Simulation summary

Compound, Symmetry, Method, Remark, Result
Ti₂FeIr₂PdAl₂, #115, HSEsol, -, conventional cell volume 110.0 Å³; number of atoms in the cell 8
HfZrO₄, #4, PBEsol, -, conventional cell volume 133.4 Å³; number of atoms in the cell 12
BaTi₂HfO₆, #123, SevenNet-0 (machine-learned potential), -, conventional cell volume (Z = 1) 122.2 Å³; volume per atom 12.22 Å³
Sc₃As₂Bi, #164, HISS, -, conventional cell volume (Z = 1) 134.0 Å³; volume per atom 22.34 Å³
cuprite Cu₂O, -, PBEsol, -, conventional cell volume (Z = 2) 75.80 Å³
zinc-blende CdS, #216, r2SCAN, -, conventional cell volume 203.6 Å³; number of formula units Z 4
Mg₂Ru₂O₇, #227, r2SCAN, -, conventional cell volume 963.1 Å³; number of atoms in the cell 88; volume per atom 10.94 Å³
La₂MnCo₃P₄, #115, SevenNet-0 (machine-learned potential), -, conventional cell volume 151.4 Å³; number of formula units Z 1; volume per atom 15.14 Å³
Sr3PbF8, Pm-3m, SevenNet-0 (machine-learned potential), -, conventional cell volume 204.6 Å³; number of formula units Z 1
Mg₆Ag₂Pd, #164, r2SCAN, -, conventional cell volume 168.0 Å³; number of formula units Z 1
ZnCdGa4O8, F-43m, CHGNet 0.3.0 (machine-learned potential), -, conventional cell volume 638.3 Å³; number of atoms in the cell 56
BaC₈, #70, RPBE, -, conventional cell volume (Z = 8) 929.1 Å³; volume per atom 12.90 Å³
Y₄Pd₂Ga₅, #10, r2SCAN, -, conventional cell volume 233.0 Å³; number of formula units Z 1
periclase (MgO), -, PET-OMAD-S+D3(BJ) (machine-learned potential), -, conventional cell volume 73.10 Å³; number of formula units Z 4; volume per atom 9.137 Å³
DyMn₂GeSi, #107, PBEsol, -, conventional cell volume (Z = 2) 155.7 Å³; volume per atom 15.57 Å³
Ir₁₂NiRu₃, #71, PBEsol, -, conventional cell volume (Z = 2) 439.7 Å³
Nb3Ru2Al, P4/mmm, PET-OMat-S (machine-learned potential), -, conventional cell volume (Z = 1) 99.13 Å³; volume per atom 16.52 Å³
Be2AlN2Cl, P-6m2, SevenNet-l3i5+D3(BJ) (machine-learned potential), -, conventional cell volume 53.97 Å³; number of formula units Z 1
Zr₆CN, #163, LDA, -, conventional cell volume 283.2 Å³; number of formula units Z 2
NiPt12Ga3, P4/mmm, r2SCAN, -, conventional cell volume 236.6 Å³; number of atoms in the cell 16
SnSi₃O₈, #71, SCAN, -, conventional cell volume 212.2 Å³; number of formula units Z 2
SnSiO₄, #82, PET-OMat-S (machine-learned potential), -, conventional cell volume (12 atoms) 221.4 Å³; volume per atom 18.45 Å³
RuCoSi₂, #4, PET-OMat-S (machine-learned potential), -, conventional cell volume 97.02 Å³; number of formula units Z 2
YZrZn₂, #123, r²SCAN+SOC, -, conventional cell volume (Z = 1) 81.20 Å³
Pb₂OF₅, #12, SevenNet-0 (machine-learned potential), -, conventional cell volume (Z = 4) 544.0 Å³
Ba₂CuAsBi, #36, PBEsol, -, conventional cell volume (20 atoms) 644.8 Å³
Cs2AgAuSe2, P-6m2, PBEsol, -, conventional cell volume 186.1 Å³; number of atoms in the cell 6; volume per atom 31.02 Å³
siderite (FeCO₃), #167, SevenNet-l3i5 (machine-learned potential), not the ground state, conventional cell volume (hexagonal axes) 305.5 Å³; number of atoms in the cell 30; volume per atom 10.18 Å³
Ta₄WHf₂C₇, #8, PET-MAD-S 1.6 (machine-learned potential), -, conventional cell volume 316.7 Å³; number of atoms in the cell 28; volume per atom 11.31 Å³
Cd₄CI₄, #139, SevenNet-l3i5 (machine-learned potential), -, conventional cell volume (Z = 2) 490.8 Å³
BaAlGeH, #156, PBE, -, conventional cell volume 86.64 Å³; number of atoms in the cell 4
Cr₃Si, #225, PET-OMat-S (machine-learned potential), -, conventional cell volume (Z = 4) 188.5 Å³